Calculated properties

Mg$_{3}$Hg$_{3}$Se$_{4}$Te$_{2}$ in P3m1, no. 156; DFT-HSE06; unit-cell volume (12 atoms) 359.6 Å³; volume per atom 29.96 Å³
Ba$_{2}$ScGaO$_{5}$ in Imma, no. 74; DFT-PBEsol; unit-cell volume (36 atoms) 539.3 Å³